Simulation summary

formula	space group	functional	result
cubic GePtZr	F$\bar{4}$3m	PET-OMAD, quasi-harmonic to first order (on a structure that the potential relaxed and DFT didn't)	MLIP-predicted CLTE at T = 300 K, averaged over the three axes 7.1 ppm/K; mean linear thermal expansion coefficient from 300 to 1000 K predicted by a machine-learning potential 7.4 ppm/K; average Grüneisen parameter at 300 K from a machine-learning potential 1.58; linear thermal expansion coefficient along the a axis at 300 K from a machine-learning potential 7.1 ppm/K; b-axis CTE at 300 K (ML potential) 7.1 ppm/K; α$_{c}$ (300 K, MLIP) 7.1 ppm/K
YZrTi2Si2	P4/nmm	PET-OMat, quasi-harmonic to first order, on a structure that the potential relaxed and DFT didn't	MLIP-predicted CLTE at T = 300 K, averaged over the three axes 9.4 ppm/K; mean linear thermal expansion coefficient from 300 to 1000 K predicted by a machine-learning potential 10.1 ppm/K; average Grüneisen parameter at 300 K from a machine-learning potential 1.36; α$_{V}$ K$_{T}$ (300 K, ML potential) 2.68 MPa/K; linear thermal expansion coefficient along the a axis at 300 K from a machine-learning potential 8.4 ppm/K; b-axis CTE at 300 K (ML potential) 8.4 ppm/K
CuCrO2	R-3m	PET-OMat, quasi-harmonic to first order (on a structure that the potential relaxed and DFT didn't)	MLIP-predicted CLTE at T = 300 K, averaged over the three axes 5.8 ppm/K; mean linear thermal expansion coefficient from 300 to 1000 K predicted by a machine-learning potential 7.7 ppm/K; average Grüneisen parameter at 300 K from a machine-learning potential 0.88; linear thermal expansion coefficient along the a axis at 300 K from a machine-learning potential 10.2 ppm/K; b-axis CTE at 300 K (ML potential) 10.2 ppm/K; α$_{c}$ (300 K, MLIP) -2.9 ppm/K
hexagonal BaLiSb	P6$_{3}$/mmc	PET-OMAD, quasi-harmonic to first order (on a structure that the potential relaxed and DFT didn't)	MLIP-predicted CLTE at T = 300 K, averaged over the three axes 13.0 ppm/K; average Grüneisen parameter at 300 K from a machine-learning potential 0.85; linear thermal expansion coefficient along the a axis at 300 K from a machine-learning potential 24.1 ppm/K; b-axis CTE at 300 K (ML potential) 24.1 ppm/K; α$_{c}$ (300 K, MLIP) -9.3 ppm/K
orthorhombic B$_{4}$CoTh	Cmmm	PET-MAD, quasi-harmonic to first order, on a structure that the potential relaxed and DFT didn't	MLIP-predicted CLTE at T = 300 K, averaged over the three axes 7.9 ppm/K; mean linear thermal expansion coefficient from 300 to 1000 K predicted by a machine-learning potential 9.2 ppm/K; average Grüneisen parameter at 300 K from a machine-learning potential 1.48; α$_{V}$ K$_{T}$ (300 K, ML potential) 4.30 MPa/K; linear thermal expansion coefficient along the a axis at 300 K from a machine-learning potential 3.8 ppm/K; b-axis CTE at 300 K (ML potential) 4.6 ppm/K
orthorhombic LaSi$_{2}$Tc	Cmcm	a learned potential, quasi-harmonic to first order, on a structure that the potential relaxed and DFT didn't	MLIP-predicted CLTE at T = 300 K, averaged over the three axes 8.2 ppm/K; mean linear thermal expansion coefficient from 300 to 1000 K predicted by a machine-learning potential 8.8 ppm/K; average Grüneisen parameter at 300 K from a machine-learning potential 1.42; α$_{V}$ K$_{T}$ (300 K, ML potential) 2.75 MPa/K; linear thermal expansion coefficient along the a axis at 300 K from a machine-learning potential 5.8 ppm/K; b-axis CTE at 300 K (ML potential) 11.9 ppm/K
MgPd3H	Pm-3m	PET-OMAD, quasi-harmonic to first order, on a structure that the potential relaxed and DFT didn't	MLIP-predicted CLTE at T = 300 K, averaged over the three axes 15.7 ppm/K; mean linear thermal expansion coefficient from 300 to 1000 K predicted by a machine-learning potential 18.0 ppm/K; average Grüneisen parameter at 300 K from a machine-learning potential 2.27; α$_{V}$ K$_{T}$ (300 K, ML potential) 6.50 MPa/K; linear thermal expansion coefficient along the a axis at 300 K from a machine-learning potential 15.7 ppm/K; b-axis CTE at 300 K (ML potential) 15.7 ppm/K
cubic La$_{4}$Sb$_{3}$	I$\bar{4}$3d	a learned potential, quasi-harmonic to first order, on a structure that the potential relaxed and DFT didn't	MLIP-predicted CLTE at T = 300 K, averaged over the three axes 10.8 ppm/K; mean linear thermal expansion coefficient from 300 to 1000 K predicted by a machine-learning potential 11.0 ppm/K; average Grüneisen parameter at 300 K from a machine-learning potential 1.61; α$_{V}$ K$_{T}$ (300 K, ML potential) 2.06 MPa/K; linear thermal expansion coefficient along the a axis at 300 K from a machine-learning potential 10.8 ppm/K; b-axis CTE at 300 K (ML potential) 10.8 ppm/K